Calculated properties

Cr<sub>2</sub>O(PO<sub>4</sub>) (C2/c, no. 15), transition: Néel
functional: HSE06 fit to orders
mean-field Néel temperature by the fit to orders in HSE06: 426 K
Curie-Weiss temperature by the fit to orders in HSE06: -433 K
magnon bandwidth by the fit to orders in HSE06: 67 meV
magnon speed by the fit to orders in HSE06: 17.5 km/s